| crystal | symmetry | method | result |
|---|---|---|---|
| Ag<sub>2</sub>TcI<sub>2</sub>Cl<sub>4</sub> | I4/mmm, #139 | r2SCAN+rVV10 | site magnetic moment (max.) 2.26 μ_B; volume magnetization μ<sub>0M</sub> 0.15 T; unsigned degree of spin polarisation at E<sub>F</sub> 52 %; ferromagnetic stabilization energy relative to the lowest competing magnetic order 4 meV per magnetic atom |
| ScTiN2 | I41/amd | HSE06 | site magnetic moment (max.) 0.06 μ_B; volume magnetization μ<sub>0M</sub> 0.03 T |